Computed values

crystal, symmetry, method, Sommerfeld coefficient [mJ/(mol K²)]
Al2Ga3InFe6, Cm, PBEsol+DMFT, 256.7